DFT results

| crystal | symmetry | method | result |
|---|---|---|---|
| LaBi3Te6 | P2_1/m, No. 11 | r²SCAN+rVV10 | volume of the conventional unit cell 715.2 Å³; number of formula units Z 2 |
| V3Mn8Al | P3m1, No. 156 | DFT-r2SCAN | volume of the conventional unit cell (12 atoms) 158.2 Å³ |